Computed values

compound, symmetry, system, method, remark, result
β-Ga2O3, C2/m, N substituting for O adjacent to Zr substituting for Ga (NO–ZrGa), DFT (r2SCAN), N_O–Zr_Ga(+5) may not be converged; the host may rearrange around N_O–Zr_Ga(+5), metastable E(4+/5+) - E_VBM -0.19 eV
HfZrO4, Pc, "Si substituting for Hf adjacent to Ta substituting for Hf (SiHf–TaHf), an ordered alloy", PBE0, some electrons of Si_Hf–Ta_Hf(-4) may be the host's own; Si_Hf–Ta_Hf(-4) may not be converged, metastable E(4-/3-) - E_VBM 5.71 eV
θ-Al2O3, -, Si substituting for Al adjacent to a H interstitial (Si_{Al}–H_{i}), hybrid DFT (HSE06), -, metastable E(+/2+) - E_VBM 4.94 eV; metastable E_CBM - E(+/2+) 1.63 eV; metastable E(0/+) - E_VBM 2.27 eV; metastable donor ionization energy (0/+) 4.30 eV
m-ZrO2, -, Ge substituting for Zr adjacent to Sr substituting for Zr (GeZr–SrZr), hybrid DFT (HSE06), -, metastable E(2-/-) - E_VBM 1.44 eV; metastable E_CBM - E(2-/-) 3.77 eV; metastable E(3-/2-) - E_VBM 4.59 eV; metastable E_CBM - E(3-/2-) 0.62 eV; metastable E(4-/3-) - E_VBM 3.88 eV; metastable E_CBM - E(4-/3-) 1.33 eV
Si2N2O, Cmc21, interstitial H, hybrid DFT (HSE06), -, metastable E(0/+) - E_VBM 4.41 eV; metastable donor ionization energy (0/+) 2.19 eV; metastable acceptor ionization energy (-/0) 3.23 eV; metastable E_CBM - E(-/0) 3.38 eV
wurtzite GaN, P63mc, O on N's site next to interstitial F, DFT (r2SCAN), O_N–F_i(+2) can rearrange into a lower defect, metastable E(+/2+) - E_VBM -0.51 eV
anatase TiO2, -, Mg substituting for Ti adjacent to an O vacancy defect (MgTi–VO), DFT (r2SCAN), Mg_Ti–v_O(+2) is lower with its parts further apart; the host may rearrange around Mg_Ti–v_O(+2), metastable E(+/2+) - E_VBM 0.22 eV
monoclinic HfO2, P21/c, S substituting for O adjacent to an O interstitial (S_{O}–O_{i}), DFT (r2SCAN), S_O–O_i(+2) has rearranged away from the named sites, metastable E(2+/3+) - E_VBM 0.16 eV; metastable E(+/2+) - E_VBM 2.64 eV